First-principles data

With DFT (r2SCAN), we obtain for YCoAl5 (P4/mmm, #123) an enthalpy of formation of -0.45 eV atom⁻¹.
Calculations on HfSi4Ge2C7 (Cm, #8) with DFT (r2SCAN) yield an enthalpy of formation of -0.09 eV atom⁻¹.
Calculations on Cu3Ti2Nb2O12 (C2/m) with r²SCAN+U yield an enthalpy of formation of -2.38 eV atom⁻¹.
With DFT (r2SCAN), we obtain for Li2Cr3Si3 (P63/mcm, #193) an enthalpy of formation of -0.08 eV atom⁻¹.
With hybrid DFT (HSE06), we obtain for AgAsSe2 (R-3m, #166) an enthalpy of formation of -0.07 eV atom⁻¹. In the lab, AgAsSe2 (phase not stated) shows a formation enthalpy of -54.4 kJ/mol (298 K, EMF).
Calculations on Mg4ZnSn3 (P4/mmm, #123) with N12 (remark: doubtful: it includes the strain energy of another functional's geometry) yield an enthalpy of formation of -0.11 eV atom⁻¹.
With DFT (r2SCAN), we obtain for KHoP4O12 (C2/c, #15) an enthalpy of formation of -2.67 eV atom⁻¹.
Calculations on CdGe4Se5 (I4/mmm, #139) with DFT (PBEsol) yield an enthalpy of formation of -0.29 eV atom⁻¹.
Calculations on Ca2PdSn6 (Amm2, #38) with DFT (r2SCAN) yield an enthalpy of formation of -0.44 eV atom⁻¹.
With DFT (PBEsol), we obtain for ordered PbS0.25Se0.25Te0.5 (I4/mmm, #139) an enthalpy of formation of -0.41 eV atom⁻¹.
With DFT (r2SCAN), we obtain for SrIn4Ge2 (Cmmm, #65) an enthalpy of formation of -0.17 eV atom⁻¹.
Calculations on ZrTi3Si4 (Pm) with DFT (PBEsol) yield an enthalpy of formation of -0.87 eV atom⁻¹.
Calculations on Cu2FeO2(BO3) (P1, #1) with r²SCAN+U yield an enthalpy of formation of -1.56 eV atom⁻¹.
Calculations on PbHgTe2 (C2/m, #12) with DFT (PBEsol) yield an enthalpy of formation of -0.18 eV atom⁻¹.
With DFT (r2SCAN), we obtain for Sr2PdCu3Sb4 (P-4m2, #115) an enthalpy of formation of -0.57 eV atom⁻¹.
Calculations on HfZr3Co4Fe4In4 (P-43m) with hybrid DFT (HSE06) (remark: doubtful: it includes the strain energy of another functional's geometry) yield an enthalpy of formation of 0.11 eV atom⁻¹.